DFT results

Formula	Space group	Case	Method	Remark	Electron effective mass m* [mₑ]	lab value
Sr2YSbO6	Fm-3m	-	r²SCAN	-	0.39	-
rhombohedral ZnCS3	R-3c, #167	-	mBJ	-	0.58	-
cubic potassium tantalate	-	-2.4% isotropic strain within the (001) plane	WC	-	0.38	unstrained KTaO3 (perovskite, Pm-3m): electron mass 0.8 m_e (density-of-states, Seebeck coefficient)
tetragonal CaZn3O4	I-42m, #121	uniaxial [100] strain of +0.5%	r²SCAN	-	0.28	-
half-Heusler titanium cobalt antimonide	-	-1.2% isotropic strain within the (001) plane	GLLB-SC	doubtful	1.61	-
zinc-blende InP	F-43m	-0.75% uniaxial strain along [001]	PBE+D3	-	0.05	unstrained InP (F-43m): electron mass 0.08 m_e (300 K)
cesium silver antimony chloride double perovskite	-	under 4 GPa pressure	PW91	-	0.35	-
tetragonal NaMgAs	P4/nmm, #129	-1% isotropic strain within the (001) plane	GGA-PBEsol	-	0.11	-